Computed values

crystal	space group	theory	result
stibnite (Sb2S3)	-	PBEsol	volume of the unit cell 473.4 Å³; number of atoms in the cell 20; volume per atom 23.67 Å³
CaPbCl4	I41/amd	r2SCAN+rVV10	volume of the unit cell 632.6 Å³; number of atoms in the cell 24
rhombohedral AuSbSe2	R-3m	vdW-DF-C09	volume of the unit cell (hexagonal axes) 364.2 Å³; number of formula units Z 3
monoclinic CoGdB2	Cc	PET-OMat-S (machine-learned potential)	volume of the unit cell 221.2 Å³; number of formula units Z 4; volume per atom 13.82 Å³